{"formula": "TlTi5Se8", "sg": "C2/m, monoclinic", "xc": "GFN1-xTB (tight binding)", "remark": "doubtful: it relaxed to a cell whose proportions differ from the given one's by over 8%", "conventional cell volume [Å³]": 564.3, "number of formula units Z": 2}
{"formula": "Ca2MgY", "sg": "P4mm, tetragonal", "xc": "DFT (r2SCAN)", "cell volume [Å³]": 139.8, "number of atoms in the cell": 4}
{"formula": "TaSi", "sg": "I4_1md, tetragonal", "xc": "DFT (PBEsol)", "unit cell volume [Å³]": 133.2, "number of formula units Z": 4, "volume per atom [Å³]": 16.65}
{"formula": "U2VO7(PO4)", "sg": "I-4m2, tetragonal", "xc": "DFT (r2SCAN)", "conventional cell volume [Å³]": 584.4, "number of formula units Z": 2, "volume per atom [Å³]": 19.48}